Within HSE06, Zn replacing Cu (site 1 of 2) in SnCu2BeTe4 [I-4] (1 out of 8) is found to have a theoretical energy of the lowest unoccupied state relative to the highest occupied state of 0.000 eV.

Hg replacing Na (6-fold site) in ZnNa2Ge2S6 [Cc] (1 out of 8) was studied in DD-r2SCANH, where its theoretical energy of the lowest unoccupied state relative to the highest occupied state equals 1.630 eV, its total spin magnetic moment of the cell equals 1 μ_B and its largest single-site spin moment (m_max) equals 0.357 μ_B.